Computed values

crystal  symmetry  theory  net magnetic moment [μB per formula unit]
Zn6Ga5SbSe16  P-4  r2SCAN+rVV10  0.00